First-principles data

Task: estimate the r2SCAN result for Ca5In6 (space group Immm).
Answer: heat of formation -0.48 eV/atom

Task: estimate the PET-OMat-S (machine-learned potential) result for Sc3HfAg4 (space group I4/mmm) (I4/mmm configuration, 50% heteroatomic pairs).
Answer: heat of formation -0.18 eV/atom

Task: estimate the r²SCAN+rVV10 result for WFeCoSi (space group F-43m).
Answer: heat of formation -0.07 eV/atom

Q: What does r2SCAN give for Cu10Co4MnSn5S20 (space group I-4)?
A: The heat of formation is -0.50 eV/atom.

Task: estimate the r²SCAN+rVV10 result for C6H20I4N2O2Pb (space group P21/c).
Answer: heat of formation -0.41 eV/atom

Q: What does PET-MAD-S 1.6 (machine-learned potential) give for AgAl6 (space group R-3m)?
A: The heat of formation is -0.01 eV/atom.

Task: estimate the SevenNet-0 (machine-learned potential) result for TiCo2PtSi4 (space group Pm).
Answer: heat of formation -0.51 eV/atom

Q: What does r2SCAN give for Mg3Au2Zn (space group P4/mmm)?
A: The heat of formation is -0.44 eV/atom.

Q: What does r2SCAN give for LiMg3Hg (space group Cmcm)?
A: The heat of formation is -0.21 eV/atom.

Task: estimate the r²SCANh result for RaSr3Zr4O12 (space group I4mm).
Answer: heat of formation -3.56 eV/atom

Q: What does r2SCAN give for SrRh4As3 (space group P4/mmm)?
A: The heat of formation is -0.76 eV/atom.

Q: What does r2SCAN give for Sc4Se3S (space group Cmmm)?
A: The heat of formation is -1.89 eV/atom.